DFT results

[PBEsol] RhNaS₂ (space group No. 164): formation energy from the elements = -0.8 eV per atom
[r2SCAN + spin-orbit coupling] Sn₃Ti₇O₂₀ (space group No. 65), electrons as charge carriers: thermopower at 600 K for a doping level of 1e+18 cm⁻³ = -623 μV/K, thermopower at 600 K for a doping level of 1e+19 cm⁻³ = -426 μV/K, thermopower at 600 K for a doping level of 1e+20 cm⁻³ = -234 μV/K, thermopower at 600 K for a doping level of 1e+21 cm⁻³ = -87 μV/K
[r2SCAN+rVV10] BiBa₄AsO (space group No. 63): EFG tensor eigenvalue V_zz for Bi = -12.7 ×10²¹ V/m², η_Q(Bi) = 0.80, magnitude of C_Q(Bi) = 129 MHz, position of the highest-frequency peak in the bismuth NQR spectrum = 20.4 MHz, EFG tensor eigenvalue V_zz for As = -4.78 ×10²¹ V/m², η_Q(As) = 0.86
[r2SCAN+rVV10 and r2SCAN] MgBa₂P₂ (space group No. 72): mean LO phonon frequency ω_LO = 29 meV
[r2SCAN] Pt₂Sc₃Y (space group No. 26): EFG tensor eigenvalue V_zz for Y = 1.23 ×10²¹ V/m²
[r2SCAN] ordered In₀.₇₅Al₀.₂₅P (space group No. 215): Fröhlich α (electrons) = 0.178, electron polaron binding energy E_p = 7.8 meV, electron polaron mass = 0.15 m0, hole Fröhlich coupling constant = 0.393, polaron binding energy E_p (holes) = 17 meV
[rMS-RPBEl] Al₄B₂P₅Sb (space group No. 156) (remark: doubtful): DOS within ~0.4 eV of E_F = 0.109 states/eV per atom
[r2SCAN+U] Magnéli phase V₅O₉: shear modulus G = 92 GPa
[r2SCAN] CaBiAs₂O₈ (space group No. 82): nearest-neighbour bond length d(As–O) = 1.70 angstrom, nearest-neighbour bond length d(Bi–O) = 2.35 angstrom, nearest-neighbour bond length d(Ca–O) = 2.37 angstrom
[r2SCAN] ordered InAs₀.₇₅Sb₀.₂₅ (space group No. 156) (remark: metallic, and in good metals electrons carry most of the heat; the lattice part leaves out scattering by electrons, so may be too high): lowest optical phonon frequency at Γ (imaginary shown as negative) = 31.04 cm-1, lattice thermal conductivity at 300 K, averaged over x, y and z = 12.76 W/m·K, κ_lat ⊥ c at 300 K = 13.36 W/m·K, directionally averaged lattice thermal conductivity at 300 K without isotope scattering = 12.79 W/m·K
[r2SCAN+rVV10] MgCs₂Cl₄ (space group No. 62): highest phonon frequency ω_max = 409 cm-1, zone-center wavenumber ν_LO of the highest longitudinal mode = 409 cm-1, average phonon frequency ⟨ω⟩ = 133 cm-1, θ_D (from mean phonon frequency) = 254 K, max. phononic bandgap width = 109 cm-1, zero-point energy = 24.6 meV/atom
[r2SCAN] GaLi₃F₆ (space group No. 15): computed smallest direct band-gap energy E_g,dir = 7.62 eV